Computed values

## CaNb6Sn6 [P6/mmm, No. 191]
r²SCAN results
intraband plasma frequency: 2.57 eV
root-mean-square Fermi velocity: 3.90 ×10⁵ m/s
resistivity–mean free path product (ρλ): 31.8 ×10⁻¹⁶ Ω m²
minimum plasma energy ħω_p: 1.88 eV
ħω_p (max): 2.85 eV
ρλ product along the best axis: 26.6 ×10⁻¹⁶ Ω m²

## Pr2Ni12As7 [P-6]
r²SCAN results
intraband plasma frequency: 2.08 eV
root-mean-square Fermi velocity: 2.36 ×10⁵ m/s
resistivity–mean free path product (ρλ): 29.0 ×10⁻¹⁶ Ω m²
minimum plasma energy ħω_p: 1.44 eV
ħω_p (max): 2.98 eV
ρλ product along the best axis: 14.8 ×10⁻¹⁶ Ω m²

## Sc2NiIn [P4/mmm]
r²SCAN results
intraband plasma frequency: 4.80 eV
root-mean-square Fermi velocity: 5.69 ×10⁵ m/s
resistivity–mean free path product (ρλ): 12.4 ×10⁻¹⁶ Ω m²
minimum plasma energy ħω_p: 4.44 eV
ħω_p (max): 4.97 eV
ρλ product along the best axis: 11.5 ×10⁻¹⁶ Ω m²

## CaIr3Ge7 [R-3c, No. 167]
r²SCAN results
intraband plasma frequency: 2.62 eV
root-mean-square Fermi velocity: 4.00 ×10⁵ m/s
resistivity–mean free path product (ρλ): 31.8 ×10⁻¹⁶ Ω m²
minimum plasma energy ħω_p: 1.92 eV
ħω_p (max): 2.91 eV
ρλ product along the best axis: 26.0 ×10⁻¹⁶ Ω m²

## Ba2AuSi2 [C2/m, No. 12]
r²SCAN results
intraband plasma frequency: 1.71 eV
root-mean-square Fermi velocity: 2.67 ×10⁵ m/s
resistivity–mean free path product (ρλ): 48.8 ×10⁻¹⁶ Ω m²
minimum plasma energy ħω_p: 1.09 eV
ħω_p (max): 2.15 eV
ρλ product along the best axis: 31.5 ×10⁻¹⁶ Ω m²

## RuSb4 [C2/c]
r²SCAN+rVV10 results
intraband plasma frequency: 0.42 eV
root-mean-square Fermi velocity: 2.42 ×10⁵ m/s
resistivity–mean free path product (ρλ): 754 ×10⁻¹⁶ Ω m²
minimum plasma energy ħω_p: 0.25 eV
ħω_p (max): 0.56 eV
ρλ product along the best axis: 444 ×10⁻¹⁶ Ω m²

## Sc5NpN6 [C2/m]
r²SCAN results
intraband plasma frequency: 2.85 eV
root-mean-square Fermi velocity: 4.60 ×10⁵ m/s
resistivity–mean free path product (ρλ): 28.6 ×10⁻¹⁶ Ω m²
minimum plasma energy ħω_p: 2.48 eV
ħω_p (max): 3.08 eV
ρλ product along the best axis: 24.6 ×10⁻¹⁶ Ω m²

## Sc3As2 [Pnma, No. 62]
r²SCAN results
intraband plasma frequency: 1.84 eV
root-mean-square Fermi velocity: 2.01 ×10⁵ m/s
resistivity–mean free path product (ρλ): 32.1 ×10⁻¹⁶ Ω m²
minimum plasma energy ħω_p: 1.40 eV
ħω_p (max): 2.27 eV
ρλ product along the best axis: 20.5 ×10⁻¹⁶ Ω m²

## NiRuTeO6 [P-31c, No. 163]
r²SCAN+U results
intraband plasma frequency: 0.66 eV
root-mean-square Fermi velocity: 1.44 ×10⁵ m/s
resistivity–mean free path product (ρλ): 171 ×10⁻¹⁶ Ω m²
minimum plasma energy ħω_p: 0.32 eV
ħω_p (max): 0.78 eV
ρλ product along the best axis: 126 ×10⁻¹⁶ Ω m²

## MoCuP2 [P6_3/mmc, No. 194]
r²SCAN results
intraband plasma frequency: 4.11 eV
root-mean-square Fermi velocity: 5.36 ×10⁵ m/s
resistivity–mean free path product (ρλ): 16.2 ×10⁻¹⁶ Ω m²
minimum plasma energy ħω_p: 3.58 eV
ħω_p (max): 4.35 eV
ρλ product along the best axis: 14.3 ×10⁻¹⁶ Ω m²

## CsH2TeCl8 [P-1, No. 2]
r²SCAN+rVV10 results
intraband plasma frequency: 0.74 eV
root-mean-square Fermi velocity: 0.80 ×10⁵ m/s
resistivity–mean free path product (ρλ): 75.7 ×10⁻¹⁶ Ω m²
minimum plasma energy ħω_p: 0.28 eV
ħω_p (max): 0.95 eV
ρλ product along the best axis: 48.0 ×10⁻¹⁶ Ω m²

## YZr2Ga [Cmcm]
r²SCAN results
intraband plasma frequency: 2.93 eV
root-mean-square Fermi velocity: 2.84 ×10⁵ m/s
resistivity–mean free path product (ρλ): 17.6 ×10⁻¹⁶ Ω m²
minimum plasma energy ħω_p: 2.28 eV
ħω_p (max): 3.27 eV
ρλ product along the best axis: 14.6 ×10⁻¹⁶ Ω m²

## CaRhZn11 [C2/m, No. 12]
r²SCAN results
intraband plasma frequency: 4.99 eV
root-mean-square Fermi velocity: 6.17 ×10⁵ m/s
resistivity–mean free path product (ρλ): 13.4 ×10⁻¹⁶ Ω m²
minimum plasma energy ħω_p: 4.21 eV
ħω_p (max): 5.65 eV
ρλ product along the best axis: 11.2 ×10⁻¹⁶ Ω m²

## RhIrGe4 [C2/c, No. 15]
r²SCAN results
intraband plasma frequency: 5.56 eV
root-mean-square Fermi velocity: 7.22 ×10⁵ m/s
resistivity–mean free path product (ρλ): 12.3 ×10⁻¹⁶ Ω m²
minimum plasma energy ħω_p: 5.51 eV
ħω_p (max): 5.66 eV
ρλ product along the best axis: 12.0 ×10⁻¹⁶ Ω m²

## NbNi2Pt2 [C2/c]
r²SCAN results
intraband plasma frequency: 2.80 eV
root-mean-square Fermi velocity: 2.24 ×10⁵ m/s
resistivity–mean free path product (ρλ): 15.3 ×10⁻¹⁶ Ω m²
minimum plasma energy ħω_p: 2.48 eV
ħω_p (max): 3.30 eV
ρλ product along the best axis: 11.6 ×10⁻¹⁶ Ω m²

## LaHf2N3 [P-3m1, No. 164]
r²SCAN results
intraband plasma frequency: 4.59 eV
root-mean-square Fermi velocity: 6.88 ×10⁵ m/s
resistivity–mean free path product (ρλ): 17.2 ×10⁻¹⁶ Ω m²
minimum plasma energy ħω_p: 4.24 eV
ħω_p (max): 4.76 eV
ρλ product along the best axis: 16.3 ×10⁻¹⁶ Ω m²

## Fe2NiAl4 [I4/mmm, No. 139]
r²SCAN results
intraband plasma frequency: 1.87 eV
root-mean-square Fermi velocity: 2.62 ×10⁵ m/s
resistivity–mean free path product (ρλ): 45.6 ×10⁻¹⁶ Ω m²
minimum plasma energy ħω_p: 1.75 eV
ħω_p (max): 2.09 eV
ρλ product along the best axis: 35.4 ×10⁻¹⁶ Ω m²

## ZnGa5Al2 [P-1]
r²SCAN results
intraband plasma frequency: 10.19 eV
root-mean-square Fermi velocity: 13.9 ×10⁵ m/s
resistivity–mean free path product (ρλ): 6.96 ×10⁻¹⁶ Ω m²
minimum plasma energy ħω_p: 9.72 eV
ħω_p (max): 10.87 eV
ρλ product along the best axis: 6.22 ×10⁻¹⁶ Ω m²

## LuNi2O4 [Fd-3m]
r²SCAN+U results
intraband plasma frequency: 1.65 eV
root-mean-square Fermi velocity: 1.48 ×10⁵ m/s
resistivity–mean free path product (ρλ): 30.4 ×10⁻¹⁶ Ω m²
transport spin polarisation: 100 %

## half-Heusler MnCuSb
r²SCAN results
intraband plasma frequency: 1.59 eV
root-mean-square Fermi velocity: 4.54 ×10⁵ m/s
resistivity–mean free path product (ρλ): 94.1 ×10⁻¹⁶ Ω m²

## MgTiCo2 [Fm-3m, No. 225]
r²SCAN results
intraband plasma frequency: 3.23 eV
root-mean-square Fermi velocity: 3.69 ×10⁵ m/s
resistivity–mean free path product (ρλ): 19.0 ×10⁻¹⁶ Ω m²

## BaPt6Ga12 [R-3m, No. 166]
r²SCAN results
intraband plasma frequency: 1.97 eV
root-mean-square Fermi velocity: 3.61 ×10⁵ m/s
resistivity–mean free path product (ρλ): 49.4 ×10⁻¹⁶ Ω m²
minimum plasma energy ħω_p: 1.82 eV
ħω_p (max): 2.23 eV
ρλ product along the best axis: 39.0 ×10⁻¹⁶ Ω m²

## Y2RuPt3Si4 [P-4m2, No. 115]
r²SCAN results
intraband plasma frequency: 3.95 eV
root-mean-square Fermi velocity: 5.97 ×10⁵ m/s
resistivity–mean free path product (ρλ): 19.2 ×10⁻¹⁶ Ω m²
minimum plasma energy ħω_p: 1.99 eV
ħω_p (max): 4.63 eV
ρλ product along the best axis: 14.0 ×10⁻¹⁶ Ω m²

## CaPd4P3 [P4/mmm, No. 123]
r²SCAN results
intraband plasma frequency: 4.91 eV
root-mean-square Fermi velocity: 5.50 ×10⁵ m/s
resistivity–mean free path product (ρλ): 11.8 ×10⁻¹⁶ Ω m²
minimum plasma energy ħω_p: 4.49 eV
ħω_p (max): 5.11 eV
ρλ product along the best axis: 10.8 ×10⁻¹⁶ Ω m²